Within hybrid DFT (HSE06), Sr2LuTa3O11 in P6_3/m is found to have a total spin moment per formula unit of 0.00 μB. Within DFT (r2SCAN), Ba5Mg2Zn in Pbam is found to have a total spin moment per formula unit of 0.00 μB. Within HSE12, KCrS2 in P-3m1 (remark: another spin order may be lower) is found to have a total spin moment per formula unit of 3.0 μB. Ba2NiWO6 in Fm-3m was studied in DFT (r2SCAN) (remark: in its own antiferromagnetic order), where its total spin moment per formula unit equals 0.00 μB. Within rSCAN, Nb2VN3 in Immm (remark: another spin order may be lower) is found to have a total spin moment per formula unit of 1.62 μB. Mg2LaNi9 in R-3m was studied in DFT (PBEsol) (remark: doubtful), where its total spin moment per formula unit equals 1.60 μB. VWTe4 in Cm was studied in r2SCAN+rVV10, where its total spin moment per formula unit equals 0.00 μB. LiMnGaF6 in P4_2nm was studied in r2SCAN+U (remark: the magnetic order is undecided), where its total spin moment per formula unit equals 5.00 μB.